Within r2SCAN+U, ZnNiAlO4 (C2/c) (at 600 K) is found to have a κph ∥ a of 12 W m-1 K-1, a κL,b of 11 W m-1 K-1 and a c-axis lattice thermal conductivity of 12 W m-1 K-1.

Within r2SCAN meta-GGA, chalcopyrite InAlAs₂ (I-42d) is found to have a hole polaron coupling constant α of 0.30 and a Frohlich parameter (electron) of 0.13.

Asᵢ in GaAl₃As₄ (P-43m) (Δμ at the growth limit of lowest defect ΔHf) was studied in r2SCAN with HSE06 band edges (remark: further charges may be stable), where its energy of defect formation with the Fermi level at the gap centre equals 3.41 eV.

ZrO₂(210) [Pca2₁] with a B₆P(01-12) [R-3m] overlayer was studied in r2SCAN+rVV10, where its work of separation W_sep equals 2.28 J m⁻², its shortest interatomic distance across the interface equals 1.44 Å and its interface dipole potential step ΔV equals 1.59 eV.

Within the relaxation of a second structure type (r2SCAN), cubic cadmium fluoride is found to have an Eg^DFT (rutile phase) of 3.57 eV.

ZnGa₄Al (C2/c) was studied in r2SCAN meta-GGA, where its plasma frequency equals 7.70 eV, its vF,rms equals 10.6 ×10⁵ m/s, its bulk resistivity × electron mean free path equals 9.55 ×10⁻¹⁶ Ω m², its lowest plasma frequency ωp equals 6.76 eV, its maximum plasma frequency equals 8.71 eV and its figure of merit ρλ along the optimal transport axis equals 7.82 ×10⁻¹⁶ Ω m².

Within r2SCAN+rVV10, InCr2Te4 (Fd-3m) is found to have a N_5s(EF) of In in states/(eV·In atom) of 0.099, a N_5p(EF) of In in states/(eV·In atom) of 0.18, a N_3d(EF) of Cr in states/(eV·Cr atom) of 0.48, a N_5s(EF) of Te in states/(eV·Te atom) of 0.033 and a N_5p(EF) of Te in states/(eV·Te atom) of 0.18.

Within HSE06 + SOC, holes in Zn₂GeSiP₄ (I-4) is found to have a thermopower at 900 K for a doping level of 1e+18 cm⁻³ of 690 μV K⁻¹, a thermopower at 900 K for a doping level of 1e+19 cm⁻³ of 492 μV K⁻¹, a thermopower at 900 K for a doping level of 1e+20 cm⁻³ of 298 μV K⁻¹ and a thermopower at 900 K for a doping level of 1e+21 cm⁻³ of 126 μV K⁻¹.

Within PBE0, a nearest-neighbor Ti(Hf)–Ba(Hf) pair in monoclinic hafnium oxide is found to have a charge-state transition level (−3/−2) referenced to the VBM of 4.87 eV.

Ba2Zn5Sn3 (Ibam) was studied in r2SCAN meta-GGA, where its EFG Vzz (Ba) equals 3.86 ×10²¹ V/m², its electric field gradient asymmetry η at the barium nucleus equals 0.06, its magnitude of the Ba quadrupole coupling constant equals 22.0 MHz and its highest ν_NQR(Ba) equals 11.0 MHz.

Within r2SCAN meta-GGA, InSbS₄ (P2/m) is found to have a V/N of 24.4 Å3/atom.

Y3Cu4In7 (C2/m) was studied in r2SCAN meta-GGA, where its mean atoms-in-molecules (AIM) charge on Y equals 1.62 e, its mean atoms-in-molecules (AIM) charge on Cu equals -0.50 e and its mean atoms-in-molecules (AIM) charge on In equals -0.41 e.